First-principles data

[DFT (r2SCAN)] monoclinic HfTi4Mn [C2/m]: energy above the hull (EAH) = 40 meV per atom, cohesive energy per atom = 4.73 eV/atom, N(E_F) = 0.71 per eV per atom, unrenormalised electronic heat capacity coefficient = 10.02 mJ/(mol K²), crystal density = 7.08 g/cm^3, SOC-corrected formation energy = -0.016 eV/atom
[DFT (r2SCAN)] monoclinic Sr8Ag2Al [Cm]: energy above the hull (EAH) = 95 meV per atom, cohesive energy per atom = 2.21 eV/atom, N(E_F) = 0.71 per eV per atom, unrenormalised electronic heat capacity coefficient = 18.4 mJ/(mol K²), crystal density = 3.41 g/cm^3
[DFT (r2SCAN)] hexagonal ErRh3Si2 [P6/mmm]: energy above the hull (EAH) = 55 meV per atom, N(E_F) = 0.25 per eV per atom, unrenormalised electronic heat capacity coefficient = 3.48 mJ/(mol K²), crystal density = 9.38 g/cm^3
[DFT (r2SCAN)] HfNiIr [Cmcm]: energy above the hull (EAH) = 65 meV per atom, cohesive energy per atom = 6.75 eV/atom, N(E_F) = 0.56 per eV per atom, unrenormalised electronic heat capacity coefficient = 3.93 mJ/(mol K²), crystal density = 16.02 g/cm^3, SOC-corrected formation energy = -0.698 eV/atom
[DFT (r2SCAN)] rhombohedral Ti3CoBe8 [R3m]: energy above the hull (EAH) = 0.0 meV per atom, cohesive energy per atom = 4.36 eV/atom, N(E_F) = 0.06 per eV per atom, unrenormalised electronic heat capacity coefficient = 1.8 mJ/(mol K²), crystal density = 3.72 g/cm^3
[DFT (r2SCAN)] ZrAsH [P-6m2]: energy above the hull (EAH) = 0.0 meV per atom, cohesive energy per atom = 4.70 eV/atom, N(E_F) = 0.003 per eV per atom, unrenormalised electronic heat capacity coefficient = 0.018 mJ/(mol K²), crystal density = 6.65 g/cm^3
[r2SCAN+rVV10] K2YPaSe4 [P2/m]: energy above the hull (EAH) = 32 meV per atom, cohesive energy per atom = 4.77 eV/atom, N(E_F) = 0.39 per eV per atom, unrenormalised electronic heat capacity coefficient = 7.44 mJ/(mol K²), crystal density = 5.11 g/cm^3, SOC-corrected formation energy = -1.786 eV/atom
[DFT (r2SCAN)] monoclinic V2Fe3Ni4 [C2/m]: energy above the hull (EAH) = 61 meV per atom, cohesive energy per atom = 4.77 eV/atom, N(E_F) = 0.75 per eV per atom, unrenormalised electronic heat capacity coefficient = 15.93 mJ/(mol K²), crystal density = 8.10 g/cm^3
[DFT (r2SCAN)] hexagonal ScZrNi4Ga2 [P-6m2]: energy above the hull (EAH) = 11 meV per atom, cohesive energy per atom = 4.84 eV/atom, N(E_F) = 0.70 per eV per atom, unrenormalised electronic heat capacity coefficient = 13.28 mJ/(mol K²), crystal density = 7.40 g/cm^3
[DFT (r2SCAN)] tetragonal Y3Co2Au [P4/mmm]: energy above the hull (EAH) = 41 meV per atom, cohesive energy per atom = 4.59 eV/atom, N(E_F) = 0.46 per eV per atom, unrenormalised electronic heat capacity coefficient = 6.48 mJ/(mol K²), crystal density = 7.77 g/cm^3, SOC-corrected formation energy = -0.391 eV/atom
[DFT (r2SCAN)] Mg3Hg [P63/mmc]: energy above the hull (EAH) = 28 meV per atom, cohesive energy per atom = 1.55 eV/atom, N(E_F) = 0.26 per eV per atom, unrenormalised electronic heat capacity coefficient = 2.44 mJ/(mol K²), crystal density = 5.25 g/cm^3, SOC-corrected formation energy = -0.191 eV/atom [observed: Mg3Hg (phase not stated): formation enthalpy = -84.5 kJ/mol, or -0.219 eV/atom (298 K, Knudsen effusion mass spectrometry)]
[r2SCAN+rVV10] monoclinic Tl3CrSb2Te6 [C2/m]: energy above the hull (EAH) = 14 meV per atom, cohesive energy per atom = 2.91 eV/atom, N(E_F) = 0.03 per eV per atom, unrenormalised electronic heat capacity coefficient = 0.8 mJ/(mol K²), crystal density = 7.33 g/cm^3, SOC-corrected formation energy = -0.259 eV/atom
[DFT (r2SCAN)] orthorhombic ordered Hf0.625Zr0.375 [Pmm2]: energy above the hull (EAH) = 23 meV per atom, cohesive energy per atom = 6.10 eV/atom, N(E_F) = 0.68 per eV per atom, unrenormalised electronic heat capacity coefficient = 1.61 mJ/(mol K²), crystal density = 10.63 g/cm^3, SOC-corrected formation energy = 0.005 eV/atom
[DFT (r2SCAN)] orthorhombic La5In2Sn2 [Cmce]: energy above the hull (EAH) = 73 meV per atom, cohesive energy per atom = 4.15 eV/atom, N(E_F) = 0.90 per eV per atom, unrenormalised electronic heat capacity coefficient = 18.99 mJ/(mol K²), crystal density = 6.33 g/cm^3, SOC-corrected formation energy = -0.718 eV/atom
[r2SCAN+rVV10] orthorhombic Ba2AuZrTe5 [Cmc21]: energy above the hull (EAH) = 53 meV per atom, cohesive energy per atom = 4.23 eV/atom, N(E_F) = 0.39 per eV per atom, unrenormalised electronic heat capacity coefficient = 8.19 mJ/(mol K²), crystal density = 6.71 g/cm^3, SOC-corrected formation energy = -1.259 eV/atom
[DFT (r2SCAN)] ZrMnAu6 [C2/m]: energy above the hull (EAH) = 47 meV per atom, cohesive energy per atom = 4.04 eV/atom, N(E_F) = 0.36 per eV per atom, unrenormalised electronic heat capacity coefficient = 6.88 mJ/(mol K²), crystal density = 15.59 g/cm^3, SOC-corrected formation energy = -0.374 eV/atom
[DFT (r2SCAN)] NaTl2 [I4/mmm]: energy above the hull (EAH) = 0.0 meV per atom, cohesive energy per atom = 1.88 eV/atom, N(E_F) = 0.34 per eV per atom, unrenormalised electronic heat capacity coefficient = 2.40 mJ/(mol K²), crystal density = 8.55 g/cm^3, SOC-corrected formation energy = -0.168 eV/atom
[DFT (r2SCAN)] tetragonal ScGeTe [P4/nmm]: energy above the hull (EAH) = 143 meV per atom, cohesive energy per atom = 4.25 eV/atom, N(E_F) = 0.48 per eV per atom, unrenormalised electronic heat capacity coefficient = 3.36 mJ/(mol K²), crystal density = 6.09 g/cm^3, SOC-corrected formation energy = -0.858 eV/atom
[DFT (r2SCAN)] BaSrPdPt [Amm2]: energy above the hull (EAH) = 23 meV per atom, cohesive energy per atom = 4.13 eV/atom, N(E_F) = 0.09 per eV per atom, unrenormalised electronic heat capacity coefficient = 0.88 mJ/(mol K²), crystal density = 7.72 g/cm^3, SOC-corrected formation energy = -0.691 eV/atom
[DFT (r2SCAN)] cubic Ni7As [Fm-3m]: energy above the hull (EAH) = 42 meV per atom, cohesive energy per atom = 4.48 eV/atom, N(E_F) = 0.89 per eV per atom, unrenormalised electronic heat capacity coefficient = 16.88 mJ/(mol K²), crystal density = 9.27 g/cm^3
[DFT (r2SCAN)] Y3NiAl [Pnma]: energy above the hull (EAH) = 69 meV per atom, cohesive energy per atom = 4.42 eV/atom, N(E_F) = 0.82 per eV per atom, unrenormalised electronic heat capacity coefficient = 9.60 mJ/(mol K²), crystal density = 4.77 g/cm^3
[r2SCAN+rVV10] monoclinic Y3ZnTe [C2/m]: energy above the hull (EAH) = 51 meV per atom, cohesive energy per atom = 4.20 eV/atom, N(E_F) = 0.54 per eV per atom, unrenormalised electronic heat capacity coefficient = 6.35 mJ/(mol K²), crystal density = 5.66 g/cm^3, SOC-corrected formation energy = -0.755 eV/atom
[r2SCAN+rVV10] triclinic ordered Rb0.5Li0.5IBr3 [P1]: energy above the hull (EAH) = 81 meV per atom, cohesive energy per atom = 2.15 eV/atom, N(E_F) = 0.10 per eV per atom, unrenormalised electronic heat capacity coefficient = 1.20 mJ/(mol K²), crystal density = 3.89 g/cm^3, SOC-corrected formation energy = -0.727 eV/atom
[DFT (r2SCAN)] triclinic Cu3Nb14S24 [P1]: energy above the hull (EAH) = 1 meV per atom, cohesive energy per atom = 5.44 eV/atom, N(E_F) = 0.28 per eV per atom, unrenormalised electronic heat capacity coefficient = 27.5 mJ/(mol K²), crystal density = 5.01 g/cm^3